{"compound": "hexagonal trilithium phosphide", "space_group": "P6₃/mmc", "system": "(11-20) biaxial strain, ε = -1%", "method": "DFT (PBEsol)", "remark": "doubtful", "lattice parameter a [Å]": 4.169, "cell parameter along the c axis [Å]": 7.426, "average nearest-neighbour interatomic distance [Å]": 2.434, "shortest Li nearest-neighbour distance [Å]": 2.405, "longest center-to-vertex distance in the Li coordination polyhedron [Å]": 2.724, "experimental value": "unstrained Li3P (Na3As type, P63/mmc): a = 4.273 Å"}
{"compound": "Ti2Cr2AlN3", "space_group": "P63mc", "method": "DFT (PBE)", "lattice parameter a [Å]": 2.985, "cell parameter along the c axis [Å]": 22.53, "crystallographic density D_x [g/cm^3]": 5.134, "average nearest-neighbour interatomic distance [Å]": 2.133, "shortest Al nearest-neighbour distance [Å]": 2.759, "longest center-to-vertex distance in the Al coordination polyhedron [Å]": 2.985}